First-principles data

Formula  Symmetry  Functional  Result
YMn2NbO6  P21/c  PBE+U  unit cell volume (Z = 2) 249.6 Å³
Ba2GeS4  #11  r²SCAN+rVV10  conventional cell volume (14 atoms) 382.2 Å³; volume per atom 27.30 Å³
ordered W0.5Mo0.5  #38  PBEsol  unit cell volume 186.1 Å³; number of atoms in the cell 12
CoTi4Sb2  #140  r2SCAN  volume of the unit cell 516.3 Å³; number of atoms in the cell 28
PbMgBiH  P4/nmm  vdW-DF3-opt1  unit cell volume 180.9 Å³; number of atoms in the cell 8; volume per atom 22.61 Å³
Ag2S3  #166  LDA  volume of the conventional unit cell (hexagonal axes) 252.8 Å³; number of atoms in the cell 15
Mo3TiN4  #38  r2SCAN  conventional cell volume 158.6 Å³; number of atoms in the cell 16
MgUSr2O6  #225  r2SCAN  conventional cell volume 555.7 Å³; number of atoms in the cell 40
silver indium ditelluride  #160  WC  cell volume (hexagonal axes, 12 atoms) 408.6 Å³; volume per atom 34.05 Å³
C9H24Cl2N2O  #2  r²SCAN+rVV10  conventional cell volume (76 atoms) 666.5 Å³
MgCuAgGeTe4  #82  r²SCAN+rVV10  cell volume V (16 atoms) 473.6 Å³; volume per atom 29.60 Å³
tin dibromide  #62  r²SCAN+rVV10  volume of the unit cell 369.7 Å³; number of formula units Z 4
NbMoWPt2Si6  Cm  PBEsol  unit cell volume 314.6 Å³; number of atoms in the cell 22
La2NiPtSi2  Pc  r2SCAN  volume of the conventional unit cell (12 atoms) 256.1 Å³; volume per atom 21.34 Å³
Au2CaGe2  #129  LDA  unit cell volume 196.2 Å³; number of formula units Z 2
Hf3P2S3  #166  r²SCAN+rVV10  unit cell volume (hexagonal axes) 524.6 Å³; number of formula units Z 3